Computed values

Sr2RhO4 (strontium rhodium oxide) (space group I4_1/acd), neutral V_{O} defect; r²SCAN; total magnetic moment difference (cell with one vacancy minus perfect cell) 0.02 μ_B
Ca-Rh-Ag compound Ca5Rh2Ag (space group I4/mcm); r²SCAN; unscreened free-carrier plasma energy ħω_p 2.37 eV; lowest bulk plasmon energy 9.37 eV; localized surface plasmon resonance quality factor −ε1/ε2 at 633 nm 0.26; absorptance averaged over the solar spectrum in the opaque limit 41 %; fraction of daylight transmitted by a 10-nm-thick film 33 %; hyperbolic window width 0.00 eV